Computed values

PET-OMat-S (machine-learned potential) predicts that tetragonal Hf₂TaNbC₄ (space group I4/mmm) has a unit-cell volume of 189.8 Å³ and a number of formula units Z of 2. r2SCAN+rVV10 predicts that tetragonal Sr₃Cu₂O₄Br₂ (space group I4/mmm) has a unit cell volume of 375.5 Å³ and a number of formula units Z of 2. PBEsol predicts that tetragonal ScBiFe₂O₆ (space group P4/mmm) has a unit cell volume of 104.1 Å³ and a number of atoms in the cell of 10. HSE06 gives Zr3TiTa2Ge4 (space group Amm2) a unit cell volume (20 atoms) of 353.6 Å³ and a volume per atom of 17.68 Å³. r2SCAN+D4 gives orthorhombic AsOBr₃ (space group Pnma) a unit cell volume (20 atoms) of 618.0 Å³ and a volume per atom of 30.90 Å³. r2SCAN+rVV10 predicts that rhombohedral Li₅Zn₄Si₄ (space group R3m) has a cell volume (hexagonal axes) of 587.7 Å³, a number of atoms in the cell of 39 and a volume per atom of 15.07 Å³. PBEsol predicts that Li4InGe (space group P-6m2) has a unit cell volume of 101.2 Å³, a number of formula units Z of 1 and a volume per atom of 16.86 Å³. PET-OMat-S (machine-learned potential) predicts that hexagonal MnFe₃ (space group P6̄m2) has a volume of the conventional unit cell of 40.84 Å³ and a number of atoms in the cell of 4. HSE06 predicts that monoclinic Mg₂Cd₃ZnO₆ (space group C2) has a unit cell volume (24 atoms) of 408.0 Å³ and a volume per atom of 17.00 Å³. PBEsol+D3(BJ) gives trigonal Ca₂Al₂Se₅ (space group P3̄m1) a volume of the unit cell of 220.2 Å³, a number of formula units Z of 1 and a volume per atom of 24.46 Å³. r²SCAN predicts that rhombohedral FePdF₆ (space group R3̄) has a unit cell volume (hexagonal axes, Z = 3) of 303.8 Å³. HSE06 gives monoclinic AgBiW₂O₈ (space group C2/m) a unit cell volume (48 atoms) of 658.1 Å³. PBEsol predicts that rhombohedral Cd₂HfSnO₆ (space group R3) has a volume of the conventional unit cell (hexagonal axes) of 375.3 Å³, a number of formula units Z of 3 and a volume per atom of 12.51 Å³. PBE predicts that Sc3TiVSi4 (space group P21) has a cell volume (18 atoms) of 301.1 Å³. PBE gives cuprite-type Ag₂O a unit-cell volume of 111.4 Å³ and a number of atoms in the cell of 6. r²SCAN predicts that tetragonal MnRh₂Sb has a cell volume V of 122.4 Å³, a number of atoms in the cell of 8 and a volume per atom of 15.30 Å³. LDA predicts that orthorhombic W₂NiB₂ (space group Immm) has a conventional cell volume of 99.75 Å³ and a number of formula units Z of 2. PBEsol gives Au a cell volume of 67.89 Å³ and a number of atoms in the cell of 4. r²SCAN predicts that Ni2Rh3Pt4 (space group C2/m) has a conventional cell volume of 250.7 Å³, a number of atoms in the cell of 18 and a volume per atom of 13.93 Å³. PBEsol gives cubic HfCd₂ (space group Fd3̄m) a unit cell volume (Z = 8) of 484.2 Å³. r2SCAN+D3(BJ)-ATM gives Hf3TiN3 (space group R3m) a volume of the conventional unit cell (hexagonal axes, 21 atoms) of 262.9 Å³. PBEsol predicts that AuInPd2 (space group P4mm) has a unit cell volume (4 atoms) of 66.31 Å³. PET-OMAD-S (machine-learned potential) predicts that tetragonal Ba₂BiTaO₆ (space group I4/m) has a volume of the unit cell (Z = 2) of 311.1 Å³ and a volume per atom of 15.55 Å³. r²SCAN gives monoclinic Nd₄Mg₇Ge₆ (space group C2/m) a volume of the unit cell of 778.3 Å³ and a number of formula units Z of 2.